First-principles data

rhombohedral Nb2CSb (space group #166) was studied in PET-MAD-S 1.6 (machine-learned potential), where its volume of the conventional unit cell (hexagonal axes, Z = 3) equals 191.5 Å³ and its volume per atom equals 15.96 Å³.
monoclinic Si2S3O (space group #5) was studied in GAM, where its volume of the conventional unit cell (Z = 2) equals 252.3 Å³.
rhombohedral Ge2Se3 (space group #166) was studied in r²SCAN+rVV10, where its volume of the conventional unit cell (hexagonal axes) equals 331.9 Å³ and its number of formula units Z equals 3.
Within SevenNet-0 (machine-learned potential), monoclinic Mg2AgGaTe3Se (space group #8) is found to have a volume of the conventional unit cell (16 atoms) of 498.8 Å³ and a volume per atom of 31.17 Å³.
Within GGA-PBE, Li2Ca2SbAs (space group Pmm2) is found to have a volume of the conventional unit cell (6 atoms) of 143.7 Å³ and a volume per atom of 23.95 Å³.
Within BEEF-vdW, BaCd2C3N6 (space group C2/m) is found to have a volume of the conventional unit cell (24 atoms) of 380.1 Å³ and a volume per atom of 15.84 Å³.
rock salt LaN (space group #225) was studied in GGA-PBEsol, where its volume of the conventional unit cell equals 144.8 Å³ and its number of formula units Z equals 4.
Within r²SCAN, orthorhombic RuTeSe (space group #29) is found to have a volume of the conventional unit cell (Z = 4) of 240.2 Å³.
monoclinic Co3NiGe4 (space group #12) was studied in r²SCAN+rVV10, where its volume of the conventional unit cell equals 206.3 Å³ and its number of atoms in the cell equals 16.
YBa2Ag3O6 (space group P4/mmm) was studied in MACE-MPA-0 (machine-learned potential), where its volume of the conventional unit cell (Z = 1) equals 214.8 Å³.
Within LDA, YScTa2O8 (space group C2) is found to have a volume of the conventional unit cell (24 atoms) of 268.6 Å³.
tetragonal UPdAs2 (space group #129) was studied in PET-OMat-S (machine-learned potential), where its volume of the conventional unit cell equals 151.8 Å³ and its number of atoms in the cell equals 8.
Within GGA-PBE, tetragonal TaRh (space group #123) is found to have a volume of the conventional unit cell (2 atoms) of 31.82 Å³.
monoclinic Hf4TaNbC6 (space group #12) was studied in PET-OMat-S (machine-learned potential), where its volume of the conventional unit cell (24 atoms) equals 289.8 Å³ and its volume per atom equals 12.08 Å³.
Within AM05, cubic In2O (space group #224) is found to have a volume of the conventional unit cell (Z = 2) of 131.9 Å³.
Within r²SCAN+U+rVV10, rhombohedral Fe(OH)3 (space group #161) is found to have a volume of the conventional unit cell (hexagonal axes, Z = 6) of 324.2 Å³.